Ca8Ga2Al in #71 by r²SCAN -> magnetic moment per atom 0.1 μB/atom
TlCuCd3Zn7Co2S13 in Cm by r²SCAN -> magnetic moment per atom 0.0 μB/atom
NiLi2CuO4 in P2/m by BEEF-vdW -> magnetic moment per atom 0.3 μB/atom
Sc3MgAu4 in #229 by r²SCAN+rVV10 -> magnetic moment per atom 0.0 μB/atom
Na2Ni2PtO6 in C2/m by r²SCAN+U -> magnetic moment per atom 0.0 μB/atom
BaSrMg4Mn2Rh3Pd4 in #8 by r²SCAN+rVV10 -> magnetic moment per atom 0.0 μB/atom
VAu3 in I4/mmm by r²SCAN+rVV10 (remark: not the ground state) -> magnetic moment per atom 0.6 μB/atom
Rb3Cu2Br2Cl5 in #139 by r²SCAN+rVV10 -> magnetic moment per atom 0.0 μB/atom